DFT results

PtPd2Zn (Pmmm) by DFT (PBEsol) => conventional cell volume (4 atoms) 57.26 Å³, volume per atom 14.32 Å³
GdAgS2 (R-3m) by r2SCAN+rVV10 => conventional cell volume (hexagonal axes, Z = 3) 256.3 Å³
Na<sub>2</sub>Bi<sub>2</sub>S<sub>3</sub>Te (No. 8) by PET-OMat-S (machine-learned potential) => conventional cell volume (16 atoms) 428.3 Å³, volume per atom 26.77 Å³
NaMo<sub>2</sub>O<sub>4</sub> (No. 11) by DFT (PBEsol) => conventional cell volume 335.7 Å³, number of formula units Z 4
NaCdBi (No. 216) by DFT (LDA) => conventional cell volume 333.6 Å³, number of formula units Z 4
InGaTe<sub>3</sub> (No. 9) by hybrid DFT (HSE06) => conventional cell volume (20 atoms) 693.4 Å³
Ba<sub>2</sub>ScNbO<sub>6</sub> (No. 123) by PW91 => conventional cell volume 145.2 Å³, number of formula units Z 1
Ta4CuAg2 (Cmmm) by r2SCAN+rVV10 => conventional cell volume (14 atoms) 231.6 Å³
CuBiSbCl (No. 156) by PBE+D3(BJ) => conventional cell volume 117.6 Å³, number of formula units Z 1
Zr<sub>3</sub>MnAl<sub>3</sub>Si<sub>2</sub> (No. 189) by hybrid DFT (HSE06) => conventional cell volume 148.9 Å³, number of atoms in the cell 9
FeZrVO<sub>6</sub> (No. 12) by PBE+U => conventional cell volume (Z = 4) 560.2 Å³
Nb<sub>2</sub>CN (No. 194) by DFT (r2SCAN) => conventional cell volume (Z = 2) 89.70 Å³
SnSi<sub>9</sub>Ge<sub>2</sub> (No. 42) by GFN1-xTB (tight binding) => conventional cell volume (Z = 4) 1161 Å³
Nb<sub>2</sub>NiSi<sub>2</sub> (No. 127) by DFT (r2SCAN) => conventional cell volume 143.2 Å³, number of atoms in the cell 10
CeIrAl<sub>4</sub>Sn<sub>2</sub> (No. 123) by DFT (r2SCAN) => conventional cell volume (Z = 1) 169.4 Å³
Sc<sub>7</sub>V<sub>9</sub>O<sub>24</sub> (No. 1) by r2SCAN+rVV10 => conventional cell volume (40 atoms) 436.0 Å³
Ag2CuSbS3 (Cc) by r2SCAN+rVV10 => conventional cell volume 584.1 Å³, number of atoms in the cell 28, volume per atom 20.86 Å³
Ta<sub>4</sub>NbGe<sub>3</sub> (No. 140) by SevenNet-l3i5 (machine-learned potential) => conventional cell volume (Z = 4) 540.1 Å³, volume per atom 16.88 Å³
Fe<sub>3</sub>Ni (No. 221) by EAM (force field) => conventional cell volume 46.38 Å³, number of formula units Z 1, volume per atom 11.59 Å³
YbGa4 (I4/mmm) by DFT (r2SCAN) => conventional cell volume (Z = 2) 193.6 Å³
VSiC<sub>2</sub> (No. 156) by DFT (PBE) => conventional cell volume (8 atoms) 88.27 Å³, volume per atom 11.03 Å³
GaSiAsSe (P-3m1) by vdW-DF3-opt2 => conventional cell volume 190.1 Å³, number of formula units Z 2
Co2Ag2Ni (I4mm) by DFT (r2SCAN) (remark: doubtful: it relaxed to a cell whose proportions differ from the given one's by over 8%) => conventional cell volume (Z = 2) 135.2 Å³, volume per atom 13.52 Å³
Ta<sub>3</sub>Ga (No. 223) by HISS => conventional cell volume 137.0 Å³, number of atoms in the cell 8, volume per atom 17.13 Å³
InSnSb<sub>2</sub> (No. 65) by mBEEF => conventional cell volume (8 atoms) 224.5 Å³
NbSiC2 (P63mc) by PET-OMat-S (machine-learned potential) => conventional cell volume 100.0 Å³, number of formula units Z 2
BiB<sub>3</sub>S<sub>6</sub> (No. 146) by r2SCAN+rVV10 => conventional cell volume (hexagonal axes) 665.4 Å³, number of atoms in the cell 30, volume per atom 22.18 Å³
Rb3Cu2HgCl9 (P-3m1) by r2SCAN+U+rVV10 => conventional cell volume 365.7 Å³, number of atoms in the cell 15
VReS3Te (P3m1) by r2SCAN+D3(BJ) => conventional cell volume 109.8 Å³, number of atoms in the cell 6, volume per atom 18.30 Å³
Sr2Mg2SiGe (Pmma) by DFT (PBEsol) => conventional cell volume 304.3 Å³, number of formula units Z 2
alpha-sodium aluminum dioxide by PBEsol+U => conventional cell volume (hexagonal axes) 114.5 Å³, number of formula units Z 3
Pt<sub>3</sub>NiS<sub>4</sub> (No. 47) by SevenNet-0 (machine-learned potential) => conventional cell volume 147.0 Å³, number of atoms in the cell 8